Calculations on WOBr₄ [I4] with r2SCAN+rVV10 yield an electric field gradient (EFG) Vzz at bromine nuclei of 25.6 ×10²¹ V/m², a ηQ(Br) of 0.10, a Br quadrupolar coupling magnitude of 191 MHz and a highest Br NQR frequency of 95.8 MHz.
With r²SCAN, we obtain for Nb4AlC2 [Cmcm] a bulk elastic modulus of 215 GPa.
Calculations on a vanadium vacancy in Zn₂VN₃ [Cmc2₁] with HSE yield an E(+3/+1) - E_VBM of 1.06 eV and an E_CBM - E(+3/+1) of 1.29 eV.
With r²SCAN, we obtain for ZrGa₂Al [I-4m2] a unit-cell parameter a of 3.887 Å and a c-axis lattice parameter of 9.139 Å.
With HSE, we obtain for a germanium substitutional on aluminum in amorphous Al₂₀La₂₀O₆₀ (remark: this method missed its lab check; a learned potential made the glass) a standard deviation of the site distribution of vertical levels for the 0 to +1 transition, referenced to the valence band top of 0.25 eV, a standard deviation of the site distribution of vertical levels for the 0 to -1 transition, referenced to the valence band top of 0.23 eV and a standard deviation of the site distribution of vertical levels for the -1 to 0 transition, referenced to the valence band top of 0.28 eV.
Calculations on LiCo(SO4)F [P-1] with r2SCAN+U and HSE06 yield a frequency of the most intense IR-active phonon of 1145 1/cm, a band strength A of the most intense IR absorption of 967 km/mol, a total infrared absorption intensity of 4298 km/mol and a largest ωLO among the polar modes of 1245 1/cm.
As measured, RhSi (P213) has a density of 8.513 g/cm³ (cubic). Calculations on B20 RhSi [P213] with r²SCAN yield a ρ_calc of 8.48 g cm⁻³, an E_coh of 5.86 eV per atom and a Fermi-level density of states of 0.119 per eV per atom.
With HSE, we obtain for an arsenic vacancy in Mg₂Si₂AsP₃ [C2] an E(0/-1) - E_VBM of 1.26 eV and an E_CBM - E(0/-1) of 0.68 eV.